{"compound": "AgAuGa2Se4", "space_group": "I-4, tetragonal", "system": "+0.75% strain applied along the [100] axis", "method": "hybrid DFT (HSE06)", "lattice constant c [Å]": 11.13, "density [g/cm³]": 6.350, "mean distance to the nearest neighbour [Å]": 2.481, "shortest distance from Ag to its first shell of neighbours [Å]": 2.652, "longest distance from Ag to its first shell of neighbours [Å]": 2.652, "mean transverse strain [%]": -0.301}
{"compound": "YbNi2Si2", "space_group": "I4/mmm, tetragonal", "system": "(100) biaxial strain, ε = +0.75%", "method": "DFT (r2SCAN)", "lattice constant c [Å]": 9.628, "density [g/cm³]": 7.781, "mean distance to the nearest neighbour [Å]": 2.430, "shortest distance from Yb to its first shell of neighbours [Å]": 3.033, "longest distance from Yb to its first shell of neighbours [Å]": 3.119, "strain normal to the (100) plane [%]": -0.597}
{"compound": "Zr2TiCu", "space_group": "P4/mmm, tetragonal", "system": "(100) biaxial strain, ε = +3%", "method": "DFT (r2SCAN)", "lattice constant c [Å]": 8.039, "density [g/cm³]": 6.292, "mean distance to the nearest neighbour [Å]": 2.925, "shortest distance from Cu to its first shell of neighbours [Å]": 2.893, "longest distance from Cu to its first shell of neighbours [Å]": 3.191, "strain normal to the (100) plane [%]": -2.400}
{"compound": "HgCl2", "space_group": "R-3m", "method": "rev-vdW-DF2", "remark": "doubtful", "lattice constant c [Å]": 17.35}
{"compound": "CaCu2O3", "space_group": "Pmmn, orthorhombic", "system": "Cl at the O position (4-fold site), 1 out of 24", "method": "DFT (r2SCAN)", "lattice constant c [Å]": 3.546, "mean distance from the doped site to its 2 nearest neighbours [Å]": 2.125, "change in volume per atom [%]": 2.590}
{"compound": "CO2", "space_group": "P42/mnm", "system": "at 0.5 GPa", "method": "HSE06+D3", "lattice constant c [Å]": 4.743, "density [g/cm³]": 1.703, "mean distance to the nearest neighbour [Å]": 1.162, "shortest distance from C to its first shell of neighbours [Å]": 1.162, "longest distance from C to its first shell of neighbours [Å]": 1.162, "change in volume [%]": -5.678, "experimental value": "CO2 (solid, Pa-3) at ambient pressure: density = 1.53 g/cm³"}
{"compound": "HgCu4", "space_group": "I4/m", "system": "+2% uniaxial strain along [110]", "method": "DFT (r2SCAN)", "lattice constant c [Å]": 3.644, "density [g/cm³]": 11.30, "mean distance to the nearest neighbour [Å]": 2.573, "shortest distance from Cu to its first shell of neighbours [Å]": 2.546, "longest distance from Cu to its first shell of neighbours [Å]": 2.848, "mean transverse strain [%]": -0.789}
{"compound": "delta-AuSn", "system": "+2% strain applied along the [1-100] axis", "method": "DFT (r2SCAN)", "lattice constant c [Å]": 5.574, "density [g/cm³]": 11.36, "mean distance to the nearest neighbour [Å]": 2.834, "longest distance from Au to its first shell of neighbours [Å]": 2.890, "mean transverse strain [%]": -0.746, "experimental value": "unstrained AuSn (δ, NiAs type, P63/mmc): density = 11.74 g/cm³; unstrained AuSn (δ, P63/mmc): a = 4.323, c = 5.517 Å"}